Calculated properties

r²SCAN+rVV10 gives La$_{3}$CSb (Cmcm) a resistivity times mean free path along worst axis of 61.1 ×10⁻¹⁶ Ω m².
r²SCAN predicts that Sr$_{2}$Pd$_{3}$Sn$_{2}$ (C2/m) has a resistivity times mean free path along worst axis of 210 ×10⁻¹⁶ Ω m².